Simulation summary

BeTe [R-3m]
functional: r2SCAN+rVV10
volume of the conventional unit cell (hexagonal axes): 306.0 Å³
number of atoms in the cell: 12

Ag₂LaAs₂ [P3̄m1, no. 164]
functional: HSE06
volume of the conventional unit cell (5 atoms): 116.8 Å³

Y₂Ag₃ [I4/mmm, no. 139]
functional: PBEsol
volume of the conventional unit cell: 215.6 Å³
number of atoms in the cell: 10

Co₂Sn₃Pb [Fmm2, no. 42]
functional: PET-OMat-S (machine-learned potential)
volume of the conventional unit cell (24 atoms): 462.0 Å³
volume per atom: 19.25 Å³

AlTiTa [P4/nmm, no. 129]
functional: PBEsol
volume of the conventional unit cell (6 atoms): 100.3 Å³

ThCr2Si2-type LaNi₂As₂
functional: MACE-MPA-0 (machine-learned potential)
volume of the conventional unit cell (Z = 2): 173.8 Å³

NaIrF6 [R-3m]
functional: HSE06
volume of the conventional unit cell (hexagonal axes, 24 atoms): 341.8 Å³

PtCu₆Zn [P4/mmm, no. 123]
functional: PBEsol
volume of the conventional unit cell (8 atoms): 96.53 Å³
volume per atom: 12.07 Å³

SrPb₄O₅ [C2/m, no. 12]
functional: MACE-MPA-0 (machine-learned potential)
volume of the conventional unit cell (Z = 2): 397.6 Å³

Ti₂NbAl₉ [C2/m, no. 12]
functional: PET-MAD-S 1.6 (machine-learned potential)
volume of the conventional unit cell (24 atoms): 376.2 Å³

SrZn₂O₃ [Immm, no. 71]
functional: PBEsol
volume of the conventional unit cell: 147.2 Å³
number of atoms in the cell: 12

MgZn₄S₃Te₂ [R3m, no. 160]
functional: PBEsol
volume of the conventional unit cell (hexagonal axes): 698.6 Å³
number of atoms in the cell: 30